{"compound": "Ca5Ga4", "space_group": "C2/m, #12", "method": "r²SCAN", "Ga 4s PDOS per atom integrated over occupied states": 1.4, "mean energy of the filled gallium 4s states measured from the Fermi level [eV]": -5.87, "Ga 4p PDOS per atom integrated over occupied states": 3.1, "mean energy of the filled gallium 4p states measured from the Fermi level [eV]": -1.45}
{"compound": "Sr2AgTe3", "space_group": "Cmcm", "method": "r2SCAN+rVV10", "Ag 4d PDOS per atom integrated over occupied states": 9.9, "mean energy of the filled silver 4d states measured from the Fermi level [eV]": -4.07, "Te 5s PDOS per atom integrated over occupied states": 1.9, "mean energy of the filled tellurium 5s states measured from the Fermi level [eV]": -10.23, "Te 5p PDOS per atom integrated over occupied states": 5.1, "mean energy of the filled tellurium 5p states measured from the Fermi level [eV]": -1.58}
{"compound": "BaCeSe4", "space_group": "C2/m, #12", "method": "r2SCAN+rVV10", "Ba 5p PDOS per atom integrated over occupied states": 6.0, "mean energy of the filled barium 5p states measured from the Fermi level [eV]": -12.64, "Ce 5d PDOS per atom integrated over occupied states": 2.1, "Ce 4f PDOS per atom integrated over occupied states": 1.0, "mean energy of the filled cerium 4f states measured from the Fermi level [eV]": -0.89, "Se 4p PDOS per atom integrated over occupied states": 4.6}
{"compound": "Y2Ga2GeSi", "space_group": "Amm2, #38", "method": "r²SCAN", "Ge 4s PDOS per atom integrated over occupied states": 1.3, "mean energy of the filled germanium 4s states measured from the Fermi level [eV]": -8.58, "Ge 4p PDOS per atom integrated over occupied states": 2.9, "mean energy of the filled germanium 4p states measured from the Fermi level [eV]": -2.85, "Si 3p PDOS per atom integrated over occupied states": 2.9, "mean energy of the filled silicon 3p states measured from the Fermi level [eV]": -2.93}